Calculated properties

Within r²SCAN, tetragonal Li3URh4 [P4/mmm, tetragonal] is found to have a cell volume of 112.5 Å³, a number of atoms in the cell of 8 and a volume per atom of 14.06 Å³.
Within MACE-MPA-0 (machine-learned potential), orthorhombic Be2Zn2STe3 [Pmm2, orthorhombic] is found to have a unit cell volume of 191.2 Å³ and a number of formula units Z of 1.
tetragonal BaCoPtAs2 [I-4m2, tetragonal] was studied in MACE-MPA-0 (machine-learned potential) (remark: not the ground state), where its unit cell volume (Z = 2) equals 215.0 Å³.
Within r²SCAN, rhombohedral La2CF [R-3m, rhombohedral] is found to have a conventional cell volume (hexagonal axes, 24 atoms) of 535.7 Å³ and a volume per atom of 22.32 Å³.
rhombohedral double perovskite Ba2BiSbO6 was studied in HSE06, where its unit cell volume (hexagonal axes, 30 atoms) equals 468.6 Å³.
monoclinic Ta3SbS10 [Pm, monoclinic] was studied in MACE-MPA-0+D3(BJ) (machine-learned potential) (remark: doubtful: it relaxed to a cell whose proportions differ from the given one's by over 8%), where its unit cell volume equals 353.3 Å³ and its number of atoms in the cell equals 14.
Within PBEsol, Cs2KRbSe2 [P-4m2] is found to have a cell volume (6 atoms) of 263.1 Å³ and a volume per atom of 43.85 Å³.
Within BEEF-vdW, fcc Pt is found to have a unit cell volume (4 atoms) of 63.92 Å³.
Within r²SCAN+rVV10, triclinic Y4Ga4O11 [P1, triclinic] is found to have a unit cell volume (Z = 1) of 219.3 Å³ and a volume per atom of 11.54 Å³.
rhombohedral ordered Ge0.9Si0.1 [R3m, rhombohedral] was studied in GFN1-xTB (tight binding), where its volume of the conventional unit cell (hexagonal axes) equals 723.4 Å³ and its number of atoms in the cell equals 30.
Ga2AlN3 [I-4m2] was studied in PBEsol, where its unit cell volume equals 132.9 Å³ and its number of atoms in the cell equals 12.
rhombohedral Nb3Cr3Ge2 [R32, rhombohedral] was studied in PET-OMat-S (machine-learned potential), where its cell volume V (hexagonal axes, 24 atoms) equals 353.4 Å³.